crystal & symmetry & functional & E above hull [meV/atom] & cohesive energy of the solid [eV/atom] & Fermi-level density of states [per eV per atom] & bare Sommerfeld coefficient [mJ/(mol K²)] & density [g/cm³] & DFT+SOC formation energy [eV/atom] \\
\hline
Sc$_{4}$AsTe$_{3}$ & Cmmm & r2SCAN & 49 & 4.62 & 0.54 & 10.24 & 5.44 & -1.388 \\